A neutral palladium-on-magnesium antisite defect (14-fold site) in Mg3Pd4Al in I4/mmm, tetragonal (32-atom cell) was studied in r²SCAN (remark: doubtful: a label or description may not fit the structure that was computed), where its average outward displacement of the defect's nearest neighbors equals 0.002 angstrom.
Ba2IrO3 in Immm, orthorhombic was studied in r²SCAN, where its principal component of the electric field gradient at the barium site equals -6.85 ×10²¹ V/m², its EFG asymmetry parameter η at the Ba site equals 0.08, its Ba quadrupolar coupling magnitude equals 39.1 MHz and its highest pure quadrupole resonance frequency of barium equals 19.6 MHz.
Y6NiSi2S14 in P3, trigonal (at 300 K) was studied in r²SCAN, where its phonon frequency below which 50% of the heat is carried equals 44 cm⁻¹ and its phonon frequency below which 90% of the heat is carried equals 92 cm⁻¹.
KSnBr3 in Cmcm was studied in r²SCAN+SOC, where its valence-band spin splitting equals 0.00 meV, its valence-band spin-splitting constant equals 0.00 eV Å, its conduction-band spin splitting equals 0.00 meV and its conduction band spin splitting parameter α_c equals 0.00 eV Å.
SrPdCd2 in Cmcm, orthorhombic was studied in r²SCAN, where its principal component of the electric field gradient at the strontium site equals 4.53 ×10²¹ V/m², its EFG asymmetry parameter η at the Sr site equals 0.63, its Sr quadrupolar coupling magnitude equals 33.4 MHz, its highest pure quadrupole resonance frequency of strontium equals 5.39 MHz, its principal component of the electric field gradient at the palladium site equals 7.35 ×10²¹ V/m² and its EFG asymmetry parameter η at the Pd site equals 0.37.
CaLa2MgRu in P4/mmm, tetragonal was studied in r²SCAN, where its interband ε_2 at 3 eV equals 8.0 and its interband ε_2 at 5 eV equals 4.6.
Within mBEEF, MgBeSi2As4 in I-4, tetragonal is found to have a calculated band gap E_g of 1.69 eV.
Within r²SCAN+rVV10 with HSE06 band edges, a magnesium-on-cadmium antisite defect in Mg2CdTe3 in Cc, monoclinic (in the growth that favours it most) is found to have a charge-state +2 formation energy (E_F at the VB maximum) of 0.87 eV and a charge-state 0 formation energy (E_F at the VB maximum) of 0.00 eV.